Computed values

Compound, Space group, Theory, Result
Ca2Pd2Ag, "Immm, orthorhombic", PET-OMAD-S (machine-learned potential), cell volume V 211.7 Å³; number of atoms in the cell 10
antifluorite dimagnesium stannide, "Fm-3m, cubic", r2SCAN, unit cell volume 307.8 Å³; number of atoms in the cell 12